Computed values

## triclinic Ba5F10H2Se3 (No. 1)
r2SCAN+rVV10 results
unit cell volume: 365.6 Å³
number of formula units Z: 1

## triclinic Ga9In2N12Y (No. 1)
MACE-MPA-0 (machine-learned potential) results
unit cell volume: 306.7 Å³
number of atoms in the cell: 24